Calculated properties

r2SCAN meta-GGA run on MgSb4Te7 (P-3m1, trigonal) finished: net magnetization = 0.00 μB/atom
r2SCAN meta-GGA run on RbHgCd2Te3 (P42/mnm) finished: net magnetization = 0.00 μB/atom